Calculated properties

| formula | space group | theory | remark | result |
|---|---|---|---|---|
| AlSc$_{3}$Zn$_{2}$ | Cmmm, No. 65 | r²SCAN | - | unit cell volume (12 atoms) 225.2 Å³; volume per atom 18.77 Å³ |
| CsNaPbF6 | P312 | optB88-vdW | - | unit cell volume (9 atoms) 196.3 Å³ |
| TaSiGe2 | P-4m2 | LDA | doubtful: the cell isn't fully relaxed | unit cell volume (4 atoms) 90.11 Å³ |
| CdMg$_{2}$Se$_{3}$ | Cc, No. 9 | optPBE-vdW | - | unit cell volume 670.2 Å³; number of atoms in the cell 24 |
| CoPd5CuGaS2 | C222 | GGA-PBEsol | - | unit cell volume 556.0 Å³; number of formula units Z 4 |
| AgAsSe$_{4}$Tl$_{2}$ | I$\bar{4}$2m, No. 121 | r2SCAN+rVV10 | - | unit cell volume 426.7 Å³; number of formula units Z 2; volume per atom 26.67 Å³ |
| B$_{2}$Mn$_{2}$Sc | I4/mmm, No. 139 | r²SCAN | - | unit cell volume 109.9 Å³; number of formula units Z 2 |
| CsS$_{3}$Se$_{3}$ | P$\bar{1}$, No. 2 | r2SCAN+rVV10 | - | unit cell volume 855.7 Å³; number of formula units Z 4 |
| AlF$_{6}$K$_{2}$ | P$\bar{3}$m1, No. 164 | SevenNet-0 (machine-learned potential) | - | unit cell volume (Z = 1) 133.3 Å³; volume per atom 14.81 Å³ |
| Ge$_{2}$LaRu$_{2}$ | I4/mmm, No. 139 | GGA-PBEsol | - | unit cell volume 183.2 Å³; number of atoms in the cell 10; volume per atom 18.32 Å³ |
| AlGaSe$_{2}$ | P$\bar{6}$m2, No. 187 | r2SCAN+rVV10 | - | unit cell volume 198.1 Å³; number of formula units Z 2; volume per atom 24.76 Å³ |
| AgGeLi$_{2}$ | R$\bar{3}$m, No. 166 | GGA-PBE | - | unit cell volume (hexagonal axes, Z = 12) 749.1 Å³ |